MnNi$_2$Al$_5$ (space group I4/mmm) | r2SCAN meta-GGA | nearest neighbours (Ni–Al): 2.45 Å | nearest neighbours (Mn–Al): 2.73 Å
Hf$_3$Ru$_3$GeSi$_2$ (space group P$\bar{6}$2m) | r2SCAN meta-GGA | nearest neighbours (Ru–Ge): 2.50 Å | nearest neighbours (Ru–Si): 2.52 Å | nearest neighbours (Hf–Si): 2.73 Å
TlCdScF$_6$ (space group Imma) | r2SCAN meta-GGA | nearest neighbours (Sc–F): 2.00 Å | nearest neighbours (Cd–F): 2.20 Å | nearest neighbours (Tl–F): 2.49 Å
Cu$_2$(AsO$_4$)Cl (space group P2$_1$/m) | r2SCAN meta-GGA | nearest neighbours (As–O): 1.65 Å | nearest neighbours (Cu–O): 1.87 Å | nearest neighbours (Cu–Cl): 2.38 Å
C17H13N3O2S (space group P-1) | r2SCAN+rVV10 | nearest neighbours (H–O): 1.05 Å | nearest neighbours (C–H): 1.08 Å | nearest neighbours (C–O): 1.22 Å | nearest neighbours (C–N): 1.33 Å | nearest neighbours (C–C): 1.38 Å | nearest neighbours (C–S): 1.75 Å
Na2CeCl5 (sodium cerium chloride) (space group #63) | r2SCAN+U | nearest neighbours (Ce–Cl): 2.69 Å | nearest neighbours (Na–Cl): 2.74 Å
Ba$_8$Bi$_4$O$_3$ (space group I4/mmm) | r2SCAN+rVV10 | nearest neighbours (Ba–O): 2.43 Å | nearest neighbours (Ba–Bi): 3.54 Å
Ni$_{12}$InSn$_3$ (space group P4/mmm) | r2SCAN meta-GGA | nearest neighbours (Ni–Ni): 2.60 Å | nearest neighbours (Ni–Sn): 2.60 Å | nearest neighbours (Ni–In): 2.61 Å
Sc$_3$Zr$_3$Al$_2$ (space group Pmmm) | r2SCAN meta-GGA | nearest neighbours (Zr–Al): 3.09 Å | nearest neighbours (Sc–Sc): 3.10 Å | nearest neighbours (Sc–Zr): 3.10 Å
Mg$_3$Ga$_2$Cr$_{12}$Se$_{24}$ (space group I$\bar{4}$m2) | r2SCAN meta-GGA | nearest neighbours (Ga–Se): 2.42 Å | nearest neighbours (Cr–Se): 2.48 Å | nearest neighbours (Mg–Se): 2.53 Å
Ba$_5$PtSb$_2$ (space group Pnma) | r2SCAN+rVV10 | nearest neighbours (Ba–Pt): 3.07 Å | nearest neighbours (Ba–Sb): 3.52 Å
Fe$_2$Ga$_9$ (space group P2$_1$/c) | r2SCAN meta-GGA | nearest neighbours (Fe–Ga): 2.37 Å
Ba3SrOs2O9 (space group P-3m1) | r2SCAN meta-GGA | nearest neighbours (Os–O): 1.90 Å | nearest neighbours (Sr–O): 2.35 Å | nearest neighbours (Ba–O): 2.90 Å
Sb$_3$TeI$_4$Cl$_3$ (space group P3m1) | r2SCAN+rVV10 | nearest neighbours (Sb–Cl): 2.70 Å | nearest neighbours (Sb–Te): 2.96 Å | nearest neighbours (Sb–I): 3.02 Å
Ni$_2$PtCu (space group I4/mmm) | r2SCAN meta-GGA | nearest neighbours (Ni–Cu): 2.57 Å | nearest neighbours (Ni–Pt): 2.57 Å
Ta$_5$Ga$_3$ (space group I4/mcm) | r2SCAN meta-GGA | nearest neighbours (Ga–Ga): 2.55 Å | nearest neighbours (Ta–Ta): 2.55 Å | nearest neighbours (Ta–Ga): 2.71 Å
PdAl$_4$Si (space group R$\bar{3}$m) | r2SCAN meta-GGA | nearest neighbours (Pd–Al): 2.46 Å | nearest neighbours (Al–Si): 2.61 Å
(NH$_4$)$_4$Rh(NO$_3$)Cl$_6$ (space group R32) | r2SCAN+rVV10 | nearest neighbours (N–H): 1.03 Å | nearest neighbours (O–N): 1.25 Å | nearest neighbours (Rh–Cl): 2.36 Å
Ba4ONF2 (space group P2/m) | r2SCAN meta-GGA | nearest neighbours (Ba–N): 2.70 Å | nearest neighbours (Ba–O): 2.74 Å | nearest neighbours (Ba–F): 2.85 Å
Ag4Ga3 (space group R-3) | r2SCAN meta-GGA | nearest neighbours (Ag–Ga): 2.64 Å | nearest neighbours (Ag–Ag): 2.81 Å
CsLi$_2$BaBr$_5$ (space group P4/mmm) | r2SCAN+rVV10 | nearest neighbours (Li–Br): 2.46 Å | nearest neighbours (Ba–Br): 3.30 Å | nearest neighbours (Cs–Br): 3.73 Å
CaMg$_{15}$In$_4$ (space group P4/mmm) | r2SCAN meta-GGA | nearest neighbours (Mg–In): 3.10 Å | nearest neighbours (Mg–Mg): 3.12 Å | nearest neighbours (Ca–Mg): 3.22 Å
La$_3$OsO$_8$ (space group P$\bar{1}$) | r2SCAN meta-GGA | nearest neighbours (Os–O): 1.79 Å | nearest neighbours (La–O): 2.34 Å
MnIr$_4$Al$_5$ (space group P4/mmm) | r2SCAN meta-GGA | nearest neighbours (Ir–Al): 2.57 Å | nearest neighbours (Mn–Al): 2.64 Å